Computed values

At the r2SCAN level, the Pt<sub>2</sub>Si/Si(001) interface, with interfacial Er shows an areal energy density of the interface of 0.20 J/m².
According to r2SCAN, the YAs/GaAs(001) interface has an areal energy density of the interface of 0.90 J/m².
At the r2SCAN level, the Sc<sub>3</sub>RuC<sub>4</sub>/GaN(10-10) interface shows an areal energy density of the interface of 0.99 J/m².
According to r2SCAN, the Ti<sub>2</sub>AlC/6H-SiC(0001) interface has an areal energy density of the interface of -0.99 J/m².
According to r2SCAN, the Hf<sub>3</sub>Rh<sub>5</sub>/GaN(000-1) interface has an areal energy density of the interface of 1.92 J/m².
According to r2SCAN, TiSi2 on Si(001) has an areal energy density of the interface of 1.54 J/m².
At the r2SCAN level, Sc on Si(110) shows an areal energy density of the interface of -2.18 J/m².
According to r2SCAN, the TaNi<sub>3</sub>/InAs(001) interface has an areal energy density of the interface of 0.87 J/m².
At the r2SCAN level, the AuGa/GaN(0001) interface shows an areal energy density of the interface of 1.26 J/m².
According to r2SCAN, the Pt<sub>2</sub>Si/BP(110) interface has an areal energy density of the interface of 1.47 J/m².
At the r2SCAN level, Ca5Si3 on Si(111), with segregated Te shows an areal energy density of the interface of -0.33 J/m².
At the r2SCAN level, the LaSi<sub>2</sub>/InGaP<sub>2</sub>(001) interface shows an areal energy density of the interface of -0.175 J/m².
At the r2SCAN level, the ZrRh<sub>3</sub>/InAlP<sub>2</sub>(001) interface shows an areal energy density of the interface of -0.19 J/m².
According to r2SCAN, Ru2Si on InAlAs2(110) has an areal energy density of the interface of 1.16 J/m².
At the r2SCAN level, the PtSn<sub>4</sub>/ZnO(0001) interface shows an areal energy density of the interface of 1.37 J/m².
At the r2SCAN level, In on AlGaAs2(110) shows an areal energy density of the interface of 0.25 J/m².